Simulation summary

Ga3PTe3 (Cm), n-type carriers / HSE06 + SOC / S (300 K, doping 1e+18 cm⁻³): -267 uV/K / S (300 K, doping 1e+19 cm⁻³): -149 uV/K / S (300 K, doping 1e+20 cm⁻³): -78 uV/K
Sc2Ti2O7 (C2/m), electrons / r²SCAN + SOC / S (300 K, doping 1e+18 cm⁻³): -738 uV/K / S (300 K, doping 1e+19 cm⁻³): -540 uV/K / S (300 K, doping 1e+20 cm⁻³): -343 uV/K / S (300 K, doping 1e+21 cm⁻³): -159 uV/K
ordered Mg0.5Cd0.5SnP2 (I-4), n-type carriers / r²SCAN + SOC / S (300 K, doping 1e+18 cm⁻³): -236 uV/K / S (300 K, doping 1e+19 cm⁻³): -85 uV/K / S (300 K, doping 1e+20 cm⁻³): -50 uV/K
Al6B5O15F3 (P63/m), n-type carriers / HSE06 + SOC / S (300 K, doping 1e+18 cm⁻³): -422 uV/K / S (300 K, doping 1e+19 cm⁻³): -230 uV/K / S (300 K, doping 1e+20 cm⁻³): -78 uV/K
Ir3Ge7 (Im-3m), holes / r²SCAN + SOC (remark: The undoped crystal's own electrons and holes change the coefficient by 10 μV/K or more up to 10²¹ per cm³ at 300 K, up to 10²¹ at 600 K and up to 10²¹ at 900 K, and the second set's often at heavier doping and lower temperature too. Those values hang on the overlap, and on giving electrons and holes the same relaxation time. HSE06 gives these bands no gap) / S (300 K, doping 1e+18 cm⁻³): 38 uV/K / S (300 K, doping 1e+19 cm⁻³): 38 uV/K / S (300 K, doping 1e+20 cm⁻³): 38 uV/K / S (300 K, doping 1e+21 cm⁻³): 23 uV/K
PtBaAs (P213), free holes / HSE06 + SOC / S (300 K, doping 1e+18 cm⁻³): 21 uV/K / S (300 K, doping 1e+19 cm⁻³): 21 uV/K / S (300 K, doping 1e+20 cm⁻³): 24 uV/K / S (300 K, doping 1e+21 cm⁻³): 24 uV/K
LaSe2 (lanthanum diselenide) (P21/c), free holes / r²SCAN + SOC (remark: The undoped crystal's own electrons and holes change the coefficient by 10 μV/K or more up to 10¹⁸ per cm³ at 600 K and up to 10¹⁹ at 900 K, and the second set's often at heavier doping and lower temperature too. Those values hang on the gap, and on giving electrons and holes the same relaxation time. r2SCAN usually makes a gap too narrow. HSE06 gives these bands a gap of 0.66 eV) / S (300 K, doping 1e+18 cm⁻³): 562 uV/K / S (300 K, doping 1e+19 cm⁻³): 364 uV/K / S (300 K, doping 1e+20 cm⁻³): 170 uV/K / S (300 K, doping 1e+21 cm⁻³): 23 uV/K
Sr2Bi2O2S3 (C2/m), electrons / r²SCAN + SOC / S (300 K, doping 1e+18 cm⁻³): -540 uV/K / S (300 K, doping 1e+19 cm⁻³): -345 uV/K / S (300 K, doping 1e+20 cm⁻³): -173 uV/K / S (300 K, doping 1e+21 cm⁻³): -36 uV/K
BiCuO2 (P21/m), holes / r²SCAN + SOC (remark: The undoped crystal's own electrons and holes change the coefficient by 10 μV/K or more up to 10¹⁹ per cm³ at 900 K, and the second set's often at heavier doping and lower temperature too. Those values, of which some even have their sign reversed, hang on the gap, and on giving electrons and holes the same relaxation time. r2SCAN usually makes a gap too narrow. HSE06 gives these bands a gap of 1.75 eV) / S (300 K, doping 1e+18 cm⁻³): 663 uV/K / S (300 K, doping 1e+19 cm⁻³): 465 uV/K / S (300 K, doping 1e+20 cm⁻³): 273 uV/K / S (300 K, doping 1e+21 cm⁻³): 119 uV/K
MgSb2Se4 (C2/m), electrons / r²SCAN + SOC (remark: The undoped crystal's own electrons and holes change the coefficient by 10 μV/K or more up to 10¹⁸ per cm³ at 900 K, and the second set's often at heavier doping and lower temperature too. Those values hang on the gap, and on giving electrons and holes the same relaxation time. r2SCAN usually makes a gap too narrow. HSE06 gives these bands a gap of 1.21 eV) / S (300 K, doping 1e+18 cm⁻³): -351 uV/K / S (300 K, doping 1e+19 cm⁻³): -168 uV/K / S (300 K, doping 1e+20 cm⁻³): -56 uV/K
pyrochlore lanthanum dititanate (Fd-3m), n-type carriers / r²SCAN + SOC / S (300 K, doping 1e+18 cm⁻³): -569 uV/K / S (300 K, doping 1e+19 cm⁻³): -372 uV/K / S (300 K, doping 1e+20 cm⁻³): -193 uV/K / S (300 K, doping 1e+21 cm⁻³): -103 uV/K
K2NaTlF6 (Fm-3m), electrons / r²SCAN + SOC / S (300 K, doping 1e+18 cm⁻³): -456 uV/K / S (300 K, doping 1e+19 cm⁻³): -262 uV/K / S (300 K, doping 1e+20 cm⁻³): -99 uV/K / S (300 K, doping 1e+21 cm⁻³): -24 uV/K
YNbO4 (yttrium niobate) (P2/c), n-type carriers / HSE06 + SOC / S (300 K, doping 1e+18 cm⁻³): -645 uV/K / S (300 K, doping 1e+19 cm⁻³): -447 uV/K / S (300 K, doping 1e+20 cm⁻³): -254 uV/K / S (300 K, doping 1e+21 cm⁻³): -91 uV/K
VZn2N3 (Cmc21), n-type carriers / r²SCAN + SOC / S (300 K, doping 1e+18 cm⁻³): -470 uV/K / S (300 K, doping 1e+19 cm⁻³): -276 uV/K / S (300 K, doping 1e+20 cm⁻³): -108 uV/K / S (300 K, doping 1e+21 cm⁻³): -27 uV/K
AlF3 (Pm-3m), electrons / r²SCAN + SOC / S (300 K, doping 1e+18 cm⁻³): -421 uV/K / S (300 K, doping 1e+19 cm⁻³): -229 uV/K / S (300 K, doping 1e+20 cm⁻³): -77 uV/K
MoS2 (molybdenum disulfide) (P63/mmc), free holes / HSE06 + SOC / S (300 K, doping 1e+18 cm⁻³): 482 uV/K / S (300 K, doping 1e+19 cm⁻³): 286 uV/K / S (300 K, doping 1e+21 cm⁻³): 47 uV/K